When tetragonal spinel iron chromite is calculated with spin-polarised G₀W₀@HSE06 (with PBEsol+U's spin-orbit coupling added), the CBM spin splitting (G0W0+SOC, HSE06 starting point) is 0.05 eV, the HSE06+G0W0 band gap with spin-orbit coupling is 3.09 eV and the E(lowest empty d) − E$_{CBM}$ (G₀W₀/HSE06 + SOC) is 0.00 eV.